First-principles data

Within DFT-r2SCAN, FeNi8 in #12 is found to have a volume of the unit cell of 191.7 Å³ and a number of atoms in the cell of 18.
Bi4As3Te in #6 was studied in r2SCAN+rVV10, where its volume of the unit cell (Z = 1) equals 234.1 Å³.
Within PW91, PdIrGe in P63/mmc is found to have a volume of the unit cell of 90.09 Å³ and a number of formula units Z of 2.
Pt5Al2Ge in #55 was studied in DFT-r2SCAN, where its volume of the unit cell equals 237.6 Å³ and its number of atoms in the cell equals 16.